Calculated properties

LaCe₃O₄ (Pm3̄m) was studied in HSE, where its sizes of the largest moments within atomic spheres (Ce) equals 0.99 μB.
Within r²SCAN, CsGaSe₂ (C2/c) (under 1.5 GPa) is found to have a lowest optical phonon at the zone centre (negative if imaginary) of 33.56 cm⁻¹, a mean electronic relative permittivity of 4.325 and a long-wavelength refractive index (mean over directions) of 2.080.
Within r²SCAN, V₈InC₄ (C2/m) is found to have a shear modulus of 96 GPa and a Young's modulus of 250 GPa.
Within r²SCAN, ZrSi3CGe3 (Pmm2) is found to have a lowest optical phonon at the zone centre (negative if imaginary) of -41.17 cm⁻¹.
C14H10Br2Cu2N4 (C2/c) was studied in r2SCAN+rVV10, where its bulk over shear modulus equals 1.88, its longitudinal sound speed equals 3.08 km/s, its transverse sound speed equals 1.72 km/s, its mean sound speed equals 1.91 km/s, its Debye temperature equals 250 K and its minimum lattice thermal conductivity equals 0.70 W/(m K).
hexagonal lanthanum oxysulfide (at T = 600 K) was studied in r²SCAN, where its cubic forces at classical thermal displacements percent of harmonic equals 20, its four phonon percent of heat carrying phonons scattering equals 8 and its tunnelling percent of conductivity equals 4.
Sr₅Mg₄Ga (P4/mmm) was studied in r²SCAN, where its bulk modulus equals 23 GPa.
RuNi₂Cu₃ (Pm) ((010)-plane biaxial strain: +2%, cell clamped out of plane) was studied in HSEsol, where its density of states within about 0.2 eV of the Fermi level equals 0.505 states/eV per atom.